First-principles data

formula & symmetry & method & result \\
\hline
orthorhombic LaFe4Si & Cmmm, no. 65 & r2SCAN & La 5d partial density of states at the Fermi level per eV per La atom 0.49; La 4f partial density of states at the Fermi level per eV per La atom 0.058; Fe 3d partial density of states at the Fermi level per eV per Fe atom 0.51; Si 3p partial density of states at the Fermi level per eV per Si atom 0.23 \\
rhombohedral LaMn4S8 & R-3m, no. 166 & r2SCAN & La 5d partial density of states at the Fermi level per eV per La atom 0.18; La 4f partial density of states at the Fermi level per eV per La atom 0.078; Mn 3d partial density of states at the Fermi level per eV per Mn atom 0.57; S 3p partial density of states at the Fermi level per eV per S atom 0.46 \\
orthorhombic V12AuAl3 & Pmmm, no. 47 & r2SCAN & V 3d partial density of states at the Fermi level per eV per V atom 1.25; Au 5d partial density of states at the Fermi level per eV per Au atom 0.16; Al 3p partial density of states at the Fermi level per eV per Al atom 0.28 \\
orthorhombic Ti2Zn2Ga & Cmmm, no. 65 & r2SCAN & Ti 3d partial density of states at the Fermi level per eV per Ti atom 1.24; Zn 3d partial density of states at the Fermi level per eV per Zn atom 0.012; Ga 4s partial density of states at the Fermi level per eV per Ga atom 0.018; Ga 4p partial density of states at the Fermi level per eV per Ga atom 0.12 \\
orthorhombic GdSn2 & Cmcm, no. 63 & r2SCAN & Gd 5d partial density of states at the Fermi level per eV per Gd atom 0.46; Gd 4f partial density of states at the Fermi level per eV per Gd atom 0.030; Sn 5s partial density of states at the Fermi level per eV per Sn atom 0.033; Sn 5p partial density of states at the Fermi level per eV per Sn atom 0.28 \\
CaAl3Ge & I4mm & r2SCAN & Ca 3d partial density of states at the Fermi level per eV per Ca atom 0.54; Al 3p partial density of states at the Fermi level per eV per Al atom 0.29; Ge 4s partial density of states at the Fermi level per eV per Ge atom 0.20; Ge 4p partial density of states at the Fermi level per eV per Ge atom 0.30 \\
MnNiRuSn & F-43m & r2SCAN & Mn 3d partial density of states at the Fermi level per eV per Mn atom 0.14; Ni 3d partial density of states at the Fermi level per eV per Ni atom 0.10; Ru 4d partial density of states at the Fermi level per eV per Ru atom 0.49; Sn 5s partial density of states at the Fermi level per eV per Sn atom 0.020; Sn 5p partial density of states at the Fermi level per eV per Sn atom 0.18 \\
tetragonal La2ThRe2N6 & I4/mmm, no. 139 & r2SCAN & La 5d partial density of states at the Fermi level per eV per La atom 0.082; La 4f partial density of states at the Fermi level per eV per La atom 0.031; Th 6d partial density of states at the Fermi level per eV per Th atom 0.075; Th 5f partial density of states at the Fermi level per eV per Th atom 0.19; Re 5d partial density of states at the Fermi level per eV per Re atom 0.68; N 2p partial density of states at the Fermi level per eV per N atom 0.11 \\
tetragonal LaPd2PtGe & I4mm, no. 107 & r2SCAN & La 5d partial density of states at the Fermi level per eV per La atom 0.57; La 4f partial density of states at the Fermi level per eV per La atom 0.090; Pd 4d partial density of states at the Fermi level per eV per Pd atom 0.27; Pt 5d partial density of states at the Fermi level per eV per Pt atom 0.23; Ge 4s partial density of states at the Fermi level per eV per Ge atom 0.048; Ge 4p partial density of states at the Fermi level per eV per Ge atom 0.52 \\
tetragonal Y3AgGa12 & P4/mmm, no. 123 & r2SCAN & Y 4d partial density of states at the Fermi level per eV per Y atom 0.39; Ag 4d partial density of states at the Fermi level per eV per Ag atom 0.057; Ga 4s partial density of states at the Fermi level per eV per Ga atom 0.080; Ga 4p partial density of states at the Fermi level per eV per Ga atom 0.21 \\
BaLa2CuS5 & I4/mcm & r2SCAN & Ba 5d partial density of states at the Fermi level per eV per Ba atom 0.058; La 5d partial density of states at the Fermi level per eV per La atom 0.10; La 4f partial density of states at the Fermi level per eV per La atom 0.058; Cu 3d partial density of states at the Fermi level per eV per Cu atom 1.47; S 3p partial density of states at the Fermi level per eV per S atom 0.62 \\
triclinic Hg2HfCl5 & P-1, no. 2 & r2SCAN+rVV10 & Hg 5d partial density of states at the Fermi level per eV per Hg atom 0.008; Hf 5d partial density of states at the Fermi level per eV per Hf atom 0.016; Cl 3p partial density of states at the Fermi level per eV per Cl atom 0.014 \\
monoclinic Zr2Nb & C2/m, no. 12 & r2SCAN & Zr 4d partial density of states at the Fermi level per eV per Zr atom 0.99; Nb 4d partial density of states at the Fermi level per eV per Nb atom 1.29 \\
tetragonal Fe4Ir5Zn & P4/mmm, no. 123 & r2SCAN & Fe 3d partial density of states at the Fermi level per eV per Fe atom 0.18; Ir 5d partial density of states at the Fermi level per eV per Ir atom 0.30; Zn 3d partial density of states at the Fermi level per eV per Zn atom 0.020 \\
cubic Sc6Ti7Ni16 & Fm-3m, no. 225 & r2SCAN & Sc 3d partial density of states at the Fermi level per eV per Sc atom 0.25; Ti 3d partial density of states at the Fermi level per eV per Ti atom 0.42; Ni 3d partial density of states at the Fermi level per eV per Ni atom 0.25 \\
Ba2Mg6Sn3 & P-62m & r2SCAN & Ba 5d partial density of states at the Fermi level per eV per Ba atom 0.64; Sn 5s partial density of states at the Fermi level per eV per Sn atom 0.011; Sn 5p partial density of states at the Fermi level per eV per Sn atom 0.33 \\
tetragonal MgPt4 & I4/m, no. 87 & r2SCAN & Pt 5d partial density of states at the Fermi level per eV per Pt atom 1.09 \\
monoclinic La3Al4Si2 & C2/m, no. 12 & r2SCAN & La 5d partial density of states at the Fermi level per eV per La atom 0.62; La 4f partial density of states at the Fermi level per eV per La atom 0.053; Al 3p partial density of states at the Fermi level per eV per Al atom 0.16; Si 3p partial density of states at the Fermi level per eV per Si atom 0.091 \\
LaCo3Si2 & P6/mmm & r2SCAN & La 5d partial density of states at the Fermi level per eV per La atom 0.19; La 4f partial density of states at the Fermi level per eV per La atom 0.035; Co 3d partial density of states at the Fermi level per eV per Co atom 0.39; Si 3p partial density of states at the Fermi level per eV per Si atom 0.18 \\
monoclinic CuAg2Zn6 & C2/c, no. 15 & r2SCAN & Cu 3d partial density of states at the Fermi level per eV per Cu atom 0.055; Ag 4d partial density of states at the Fermi level per eV per Ag atom 0.028; Zn 3d partial density of states at the Fermi level per eV per Zn atom 0.004 \\
orthorhombic YRuGa2 & Pnma, no. 62 & r2SCAN & Y 4d partial density of states at the Fermi level per eV per Y atom 0.37; Ru 4d partial density of states at the Fermi level per eV per Ru atom 0.47; Ga 4s partial density of states at the Fermi level per eV per Ga atom 0.015; Ga 4p partial density of states at the Fermi level per eV per Ga atom 0.20 \\
tetragonal Ta4Cr & I4/m, no. 87 & r2SCAN & Ta 5d partial density of states at the Fermi level per eV per Ta atom 0.91; Cr 3d partial density of states at the Fermi level per eV per Cr atom 0.82 \\
orthorhombic Y2Rh3Ga5 & Ibam, no. 72 & r2SCAN & Y 4d partial density of states at the Fermi level per eV per Y atom 0.51; Rh 4d partial density of states at the Fermi level per eV per Rh atom 0.31; Ga 4s partial density of states at the Fermi level per eV per Ga atom 0.028; Ga 4p partial density of states at the Fermi level per eV per Ga atom 0.28 \\
hexagonal LaNiCu & P-6m2, no. 187 & r2SCAN & La 5d partial density of states at the Fermi level per eV per La atom 0.89; La 4f partial density of states at the Fermi level per eV per La atom 0.072; Ni 3d partial density of states at the Fermi level per eV per Ni atom 0.42; Cu 3d partial density of states at the Fermi level per eV per Cu atom 0.093 \\
rhombohedral Sr3Pd8Ag & R3m, no. 160 & r2SCAN & Sr 4d partial density of states at the Fermi level per eV per Sr atom 0.20; Pd 4d partial density of states at the Fermi level per eV per Pd atom 0.59; Ag 4d partial density of states at the Fermi level per eV per Ag atom 0.017 \\
Ni7Pt5 & P1 & r2SCAN & Ni 3d partial density of states at the Fermi level per eV per Ni atom 0.87; Pt 5d partial density of states at the Fermi level per eV per Pt atom 0.48 \\
tetragonal MgMnCu4Al2 & I4_1/amd, no. 141 & r2SCAN & Mn 3d partial density of states at the Fermi level per eV per Mn atom 0.47; Cu 3d partial density of states at the Fermi level per eV per Cu atom 0.070; Al 3p partial density of states at the Fermi level per eV per Al atom 0.36 \\
trigonal Y3Cu2Ga & P-3m1, no. 164 & r2SCAN & Y 4d partial density of states at the Fermi level per eV per Y atom 0.70; Cu 3d partial density of states at the Fermi level per eV per Cu atom 0.095; Ga 4s partial density of states at the Fermi level per eV per Ga atom 0.024; Ga 4p partial density of states at the Fermi level per eV per Ga atom 0.33 \\
Sr2Pd6SnB & R-3m & r2SCAN & Sr 4d partial density of states at the Fermi level per eV per Sr atom 0.28; Pd 4d partial density of states at the Fermi level per eV per Pd atom 0.20; Sn 5s partial density of states at the Fermi level per eV per Sn atom 0.022; Sn 5p partial density of states at the Fermi level per eV per Sn atom 0.72; B 2p partial density of states at the Fermi level per eV per B atom 0.51 \\
tetragonal Mg3Rh2Au & P4/mmm, no. 123 & r2SCAN & Rh 4d partial density of states at the Fermi level per eV per Rh atom 0.42; Au 5d partial density of states at the Fermi level per eV per Au atom 0.033 \\
trigonal Y2Pt12Si7 & P-3, no. 147 & r2SCAN & Y 4d partial density of states at the Fermi level per eV per Y atom 0.42; Pt 5d partial density of states at the Fermi level per eV per Pt atom 0.17; Si 3p partial density of states at the Fermi level per eV per Si atom 0.19 \\
tetragonal MnRu3Si2 & P4/mmm, no. 123 & r2SCAN & Mn 3d partial density of states at the Fermi level per eV per Mn atom 0.53; Ru 4d partial density of states at the Fermi level per eV per Ru atom 0.51; Si 3p partial density of states at the Fermi level per eV per Si atom 0.10 \\